CaHgO₂ (R-3m) | r²SCAN+rVV10 | volume of the unit cell (hexagonal axes, 12 atoms): 203.5 Å³
Zn₄Hf₃SnO₁₂ (P-1) | MACE-MPA-0 (machine-learned potential) | volume of the unit cell (Z = 1): 230.5 Å³
CdZn3S4 (Pmm2) | r²SCAN | volume of the unit cell: 167.1 Å³ | number of formula units Z: 1
CsMgAgTe₂ (I-4m2) | r²SCAN | volume of the unit cell (Z = 2): 339.7 Å³
HfPtS₂Se₂ (C2/m) | r²SCAN+rVV10 | volume of the unit cell: 264.9 Å³ | number of formula units Z: 2 | volume per atom: 22.08 Å³
YCoB₄ (Pbam) | r²SCAN | volume of the unit cell (Z = 4): 228.0 Å³
NiBeP (Pnma) | r²SCAN | volume of the unit cell: 136.7 Å³ | number of formula units Z: 4 | volume per atom: 11.39 Å³
ordered Sn₀.₅Ge₀.₅O₂ (Cmmm) | GGA-PBEsol | volume of the unit cell: 129.4 Å³ | number of atoms in the cell: 12
TiGe₃O₈ (Imm2) | LDA | volume of the unit cell: 259.9 Å³ | number of atoms in the cell: 24
C6H8N4 (P21/c) | r²SCAN | volume of the unit cell (72 atoms): 696.2 Å³ | volume per atom: 9.670 Å³
Pt5Ag3 (Cmmm) | HSE | volume of the unit cell (Z = 2): 254.0 Å³ | volume per atom: 15.88 Å³
CrFeCoGe (F-43m) | GGA-PBEsol (remark: doubtful) | volume of the unit cell (16 atoms): 182.3 Å³